Computed values

La2MgPtO6 [P21/c], La vacancy; r2SCAN with HSE06 band edges (remark: further charges may be stable); trap level Et − Ev (2-/3-): 1.05 eV; trap depth Ec − Et (2-/3-): 2.84 eV